First-principles data

The (Sc_Zr–La_Zr) defect complex in monoclinic ZrO2 [P21/c] was studied in HSE06 (remark: the host may rearrange around La_Zr–Sc_Zr(0)), where its binding energy Eb for neutral pair from neutral constituents (isolated defects minus complex) equals 1.39 eV.
Within r2SCAN, RbBeVO4 [Pna21] is found to have a mh* (∥ a) of 2.8 mₑ and a hole effective mass along the c axis of 28 mₑ.
Cs4KLiGa2F12 [R-3m] was studied in r2SCAN, where its square root of the c-axis mean-square displacement (MSD) of Ga at 298 K equals 0.096 Å, its rms displacement of Ga perpendicular to c at 298 K equals 0.102 Å, its square root of the c-axis mean-square displacement (MSD) of F at 298 K equals 0.141 Å and its rms displacement of F perpendicular to c at 298 K equals 0.142 Å.
Ti5Rh6Al [Immm] was studied in r2SCAN, where its mean net atomic charge of Ti from Bader analysis equals 1.43 e, its mean net atomic charge of Rh from Bader analysis equals -1.51 e and its mean net atomic charge of Al from Bader analysis equals 1.91 e.
Within r2SCAN, Ca3LaMg8 [R3m] (remark: metallic, and in good metals electrons carry most of the heat) is found to have an electronic thermal conductivity from the Wiedemann–Franz law at 300 K of 23 W/(m K), a K/G of 1.47, a longitudinal wave velocity of 5.33 km/s, a transverse sound velocity of 3.18 km/s, an average sound velocity of 3.52 km/s, a Debye temp. of 344 K and a minimum lattice contribution to the thermal conductivity of 0.70 W/(m K).
Within LDA, PbTlSeBr [R3m] is found to have an electron effective mass m* of 0.50 mₑ.
NiSn [P63/mmc] was studied in WC, where its N(E) within ~0.2 eV of EF equals 0.517 states/eV per atom and its mean magnitude of the group velocity on the Fermi surface equals 7.029 10⁵ m/s.
Within r2SCAN, Y3RuZn2 [P4/mmm] is found to have a mean Bader atomic volume of yttrium of 16.4 Å^3, a mean Bader atomic volume of ruthenium of 27.7 Å^3 and a mean Bader atomic volume of zinc of 26.4 Å^3.
Within r2SCAN, Y4MgCu5 [P4/mmm] is found to have a principal component of the electric field gradient at the magnesium site of 0.04 ×10²¹ V/m².
Within DSH, MgAg2C2O6 [P-3] is found to have a calculated energy gap of 5.38 eV.
BaCaGeS4 [P21/m] was studied in r2SCAN, where its r2SCAN gap without SOC equals 2.83 eV.
Within PBEsol+DMFT at 600 K with a fixed double counting, paramagnetic, ZrTi5V2Mn4C2 [I-4m2] (double counting: fixed, bands: pbesol, kelvin: 600) is found to have a paramagnetic DMFT band gap of 0.0 eV, a DMFT quasiparticle mass enhancement m*/mb of 1.67, a Sommerfeld coefficient γ per formula unit from DMFT of 68.3 mJ/(mol K²), a maximum single-axis long-lived local moment of the paramagnetic phase from DMFT of 1.04 μ_B and a largest instantaneous local magnetic moment along one axis from DMFT of 2.36 μ_B.
Ga2Cr4O9 [P-3c1] was studied in r2SCAN+U, where its maximum integrated spin magnetization within an atomic sphere equals 2.44 μ_B and its energy of the most stable non-altermagnetic spin configuration with respect to the most stable altermagnetic one equals -14 meV per magnetic atom.
The point defect V_Zn in AgZn2AlTe4 [I-42m] was studied in r2SCAN+rVV10 with HSE06 band edges, where its (0/−) acceptor level above the valence band equals 0.11 eV, its (0/−) acceptor level below the conduction band equals 1.97 eV, its (−/2−) double acceptor level above the valence band equals 0.43 eV and its (−/2−) double acceptor level below the conduction band equals 1.65 eV.
Within r2SCAN, Co2MnIn [P4/mmm] is found to have an average imaginary part of the interband relative permittivity (800–2500 nm) of 31.
Within r2SCAN, Pd4Pt4Bi [I4/mmm] is found to have a mean Bader atomic volume of palladium of 14.9 Å^3, a mean Bader atomic volume of platinum of 16.8 Å^3 and a mean Bader atomic volume of bismuth of 17.0 Å^3.
PtS2 [R-3m] was studied in r2SCAN+rVV10, where its incompressibility equals 48 GPa.
Within r2SCAN+rVV10, Sr3Ir [Cmcm] is found to have a shear modulus of elasticity of 13.3 GPa, a Young modulus of 33.7 GPa, a lateral contraction ratio ν of 0.26, a ρ of 5.28 g cm⁻³, a bulk modulus of elasticity of 21.9 GPa and a Ranganathan–Ostoja-Starzewski anisotropy index of 0.66.
Electrons in AuAlS2 [R-3m] was studied in HSE06 + SOC, where its S at carrier concentration 1e+18 cm⁻³ and T = 600 K equals -541 μV K⁻¹, its S at carrier concentration 1e+19 cm⁻³ and T = 600 K equals -344 μV K⁻¹, its S at carrier concentration 1e+20 cm⁻³ and T = 600 K equals -160 μV K⁻¹ and its S at carrier concentration 1e+21 cm⁻³ and T = 600 K equals -44 μV K⁻¹.
Within r2SCAN, Ca8PtIn2 [C2/m] is found to have a lightness (L*) of 79, an a* of -1, a CIE 1976 b* coordinate of 5 and a C* (CIELAB color) of 5.
HgCdSe2 [I-42d] was studied in r2SCAN+rVV10 shifted to the HSE06 gap, where its calculated offset of the absorption onset above the band gap equals 0.02 eV, its photon energy at which the direct absorption coefficient reaches 10 μm⁻¹ equals 2.09 eV, its optical absorption coefficient for vertical transitions at a wavelength of 589 nm equals 10 per μm and its theoretical maximum power conversion efficiency of a 0.5 μm thick solar cell from direct absorption equals 21.6 %.
Within r2SCAN with HSE06 band edges, Li on Mg's site in MgHgO2 [R-3m] (remark: further charges may be stable) is found to have a (0/−) acceptor level above the valence band of 0.76 eV and a (0/−) acceptor level below the conduction band of 2.45 eV.
Within r2SCAN, MnRuPtZn [F-43m] is found to have an incompressibility of 198 GPa.
Within r2SCAN, the Al/AlGaN2(0001) contact is found to have a specific interfacial energy of -2.01 J m⁻².
Within r2SCAN, Pt7Cu4 [P1] is found to have a bare plasma frequency ωpl of 2.60 eV, a vF,rms of 1.87 ×10⁵ m/s, a ρ0λ product of 16.4 ×10⁻¹⁶ Ω m², a plasma frequency along the direction where it is lowest of 2.29 eV, a maximum Drude plasma frequency of 2.85 eV and a resistivity × MFP along the best axis of 14.5 ×10⁻¹⁶ Ω m².
AgCuNp2O8 [P-1] was studied in r2SCAN, where its absolute local spin moment on Ag including SOC equals 0.38 μ_B, its absolute local spin moment on Cu including SOC equals 0.64 μ_B and its absolute local spin moment on Np including SOC equals 0.89 μ_B.
Mg4TiPd5 [P4/mmm] was studied in r2SCAN, where its titanium 3d density of states at the Fermi energy per eV per titanium atom equals 1.51 and its palladium 4d density of states at the Fermi energy per eV per palladium atom equals 0.15.
Within r2SCAN, In2GeS4 [Pnma] (at 600 K) is found to have an a-axis phonon thermal conductivity κph of 0.64 W/(m K), a lattice contribution to the b-axis thermal conductivity of 1.9 W/(m K) and a lattice part of the thermal conductivity along c of 1.0 W/(m K).
Within r2SCAN+rVV10 with HSE06 band edges, the point defect N_S in KNdS2 [R-3m] (growth conditions giving the lowest defect formation energy) (remark: further charges may be stable) is found to have an E_f(q = +2, EF = E_VBM) of 0.24 eV, an E_f(q = +1, EF = E_VBM) of 1.16 eV, an E_f(q = 0, EF = E_VBM) of 2.04 eV and an E_f(q = -1, EF = E_VBM) of 2.97 eV.
P21/c As2Se3(010) on I-42d ZnSnSb2(110) was studied in r2SCAN+rVV10 with HSE06 band edges, where its valence band lineup (As2Se3 measured from ZnSnSb2) equals -0.93 eV and its conduction band lineup (As2Se3 measured from ZnSnSb2) equals 0.67 eV.
The (116) surface of Ga2SbAs [I-42d] was studied in r2SCAN, where its surface energy γ equals 0.73 J m⁻².
Within r2SCAN, LaCuZn [P-62m] is found to have a number of 3d electrons per zinc atom in filled states of 10 and a mean energy of the filled zinc 3d states measured from the Fermi level of -7.20 eV.